First-principles data

rhombohedral Y8As3Se5 (R-3m) by r²SCAN → volume 24 Å³ per atom
rock-salt LaN by GGA-PBEsol → lattice constant a 5.252 Å; vs measured: a = 5.3 Å (NaCl type)
Im-3m Ta(100) on Pnma SrGd2O4(001) by r²SCAN+rVV10 with HSE06 band edges (remark: this method failed a lab check: a barrier's change between two metals on one substrate; 4f levels left out) → electron barrier 0.778 eV, hole barrier 4.31 eV
orthorhombic RuIBr2 (Amm2) by r²SCAN+rVV10 → colour CIELAB (L*) 61, colour CIELAB (a*) 3, colour CIELAB (b*) -1, colour CIELAB (C*) 3
rutile-type VF2, evaluated at temperature T = 600 K by r²SCAN+U → lattice thermal conductivity 6.0 W/(m K), isotopically pure lattice thermal conductivity 6.0 W/(m K), lattice thermal conductivity in 100 nm grains 5.2 W/(m K), lattice thermal diffusivity 1.9 mm²/s, isochoric heat capacity 3.16 MJ/(m³ K), heat capacity weighted anharmonic linewidth percent of frequency 3.7
cubic AuScGe (F-43m) by PET-OMat-S (machine-learned potential) → mean lattice thermal conductivity at 300 K 11.38 W/(m K), mean lattice thermal conductivity at 300 K with a single isotope of each element 11.44 W/(m K)
cubic Ni7Sc4Ge6 (Im-3m) by r²SCAN → reflectance (450 nm) 46 %, reflectance (550 nm) 50 %, reflectance (633 nm) 54 %, reflectance (650 nm) 57 %
tetragonal Rb2PoBr6 (I4/m) by r²SCAN+rVV10 → electron density of states mass 1.4 m_e, effective density of conduction states at 300 K 4.4e+19 per cm³, distance to the next conduction band 0.76 eV, hole mass 1.9 m_e, hole density of states mass 4.0 m_e, effective density of valence states at 300 K 2e+20 per cm³
orthorhombic ZnAs (Pbca) by r²SCAN+D4 → density 6.08 g/cm³, energy above competing phases 13 meV/atom
trigonal CeK3Sb2O6 (P-3m1) by r²SCAN+U shifted to the HSE06 gap → calculated onset above band gap 2.84 eV, onset of direct absorption at 10 per μm 5.22 eV, direct absorption at 589 nm 0.00 per μm, efficiency of an ideal solar cell 0.5 μm thick by direct absorption 0.3 %
fluoralforsite (Ba5P3O12F) by r²SCAN → largest Pockels coefficient 0.00 pm/V, largest n3r 0.00 pm/V, largest n3r over the permittivity along the field 0.00 pm/V
orthorhombic VBa2N3 (Cmce) by r²SCAN → calculated least direct gap 1.78 eV, calculated band gap with spin-orbit coupling 1.78 eV
rhombohedral Al2Pd4MgLa (R-3m) by r²SCAN → interband ε2 (3 eV) 6.4, interband ε2 (5 eV) 5.2
rhombohedral Zn2Ir7Y3 (R-3m) by r²SCAN → unscreened plasma energy of free electrons 2.35 eV, least unscreened plasma energy over polarisations 1.87 eV, lowest plasmon 13.62 eV, plasmonic quality −ε1/ε2 at 633 nm 0.44, sunlight absorbed by an opaque piece 36 %, daylight through a 10 nm film 19 %
Nb3Se2S4 (P3m1) by r²SCAN+rVV10 → density 4.90 g/cm³
amorphous Al37Si36B27 oxide by r²SCAN (remark: a learned potential made the glass) → static dielectric constant 4.679